First-principles data

formula & symmetry & method & electronic DOS at the Fermi energy [per eV per atom] \\
\hline
AuInAl & P4/nmm & r²SCAN & 0.28 \\
Ni7Si2P5 & No. 60 & r²SCAN & 0.32 \\
Sr2RhIrZn6 & No. 166 & r²SCAN & 0.31 \\
AuAsTe4 & No. 12 & r²SCAN+rVV10 & 0.46 \\
Sc5Pd2Au & No. 140 & r²SCAN & 0.82 \\
TiAu3Al2 & No. 194 & r²SCAN & 0.47 \\
Mn2TiAl & P4/mmm & r²SCAN & 0.39 \\
TiTa3Nb6 & No. 11 & r²SCAN & 1.36 \\